{"formula": "RaLa2ZnS5", "sg": "I4/mcm", "xc": "r²SCAN+rVV10", "energy separation between the two highest valence bands [eV]": 0.00}
{"formula": "amorphous Si51P26Y23 oxide", "xc": "r²SCAN+rVV10", "remark": "a learned potential made the glass", "mass density (ρ) [g/cc]": 2.98}
{"formula": "CoZn5", "sg": "R32", "xc": "r2SCAN", "average volume per atom [Å^3/atom]": 13}
{"formula": "Sc2GaS4", "sg": "Fd-3m, #227", "xc": "r2SCAN", "absorption cross section per unit volume of a small sphere in water from 400 to 700 nm [μm²/μm³]": 2.4, "absorption cross section per unit volume of a small sphere in water from 700 to 1350 nm [μm²/μm³]": 15}
{"formula": "BC8 silicon", "case": "+3.6% [001] uniaxial strain", "xc": "GFN1-xTB (tight binding)", "strain energy per atom [meV per atom]": 9.795, "σ (uniaxial, tension positive) [GPa]": 4.258}
{"formula": "CaNiSn", "sg": "C2/m", "xc": "r2SCAN", "reflectivity for light of wavelength 450 nm [%]": 38, "reflectivity for light of wavelength 550 nm [%]": 47, "reflectivity for light of wavelength 633 nm [%]": 50, "reflectivity for light of wavelength 650 nm [%]": 51}
{"formula": "KNaCoBr4", "sg": "P21/m, #11", "xc": "HSE06", "calculated minimum direct band gap [eV]": 4.26}
{"formula": "TcSbO2F8", "sg": "P21/c, #14", "case": "121Sb Mössbauer spectroscopy", "xc": "r²SCAN+rVV10", "chemical isomer shift of antimony with respect to InSb [mm/s]": 9.78, "quadrupole coupling eQV_zz at the Sb site [mm/s]": -8.24, "antimony electric field gradient (Vzz) [×10²¹ V/m²]": 18.8, "EFG asymmetry (Sb)": 0.03}
{"formula": "Pb(SCN)Cl", "sg": "Pnma", "xc": "HSE06", "calculated energy gap [eV]": 4.0}
{"formula": "La3Pd4In2", "sg": "C2/m, #12", "xc": "r2SCAN", "unscreened Drude plasma energy [eV]": 3.17, "smallest principal value of unscreened ħω_p [eV]": 2.64, "lowest plasmon energy ħω_pl [eV]": 11.17, "−ε′/ε″ (633 nm)": 0.32, "αs (opaque sample) [%]": 43, "T_vis of a 10 nm film [%]": 38}
{"formula": "Ca2ZnAsSb", "sg": "Cmc21, #36", "xc": "HSE06", "average volume per atom [Å^3/atom]": 26}
{"formula": "MgPd3Au4", "sg": "C222", "xc": "r2SCAN", "ρλ figure of merit along the worst transport axis [×10⁻¹⁶ Ω m²]": 13.6}
{"formula": "copper indium telluride", "sg": "Pmn21, #31", "xc": "r²SCAN+rVV10", "reflectivity for light of wavelength 450 nm [%]": 34, "reflectivity for light of wavelength 550 nm [%]": 28, "reflectivity for light of wavelength 633 nm [%]": 33, "reflectivity for light of wavelength 650 nm [%]": 34}
{"formula": "MgCl2", "case": "sheet, -0.5% biaxial strain in its plane", "xc": "WC", "electron affinity (EA) [eV]": 1.9}
{"formula": "Cr2Pt9Ge", "sg": "P4/mmm", "xc": "r²SCAN + SOC", "local orbital moment on Cr for spin quantisation along the c axis [μ_B]": 0.121, "orbital magnetic moment of chromium with spins along the a axis [μ_B]": 0.133}
{"formula": "Pt2SnS6", "sg": "C2/m", "case": "Sb on Sn's site", "xc": "r²SCAN+rVV10 with HSE06 band edges", "no. of unpaired e⁻ (charge +1)": 0.00, "no. of unpaired e⁻ (charge 0)": 1, "no. of unpaired e⁻ (charge -1)": 0.00}